Simulation summary

r²SCAN with HSE06 band edges predicts that the Ag(Cd) defect in tetragonal AgCdCuSe4Si in I-4, No. 82 has an unpaired-spin count for q = 0 of 1 and an unpaired-spin count for q = -1 of 0.00.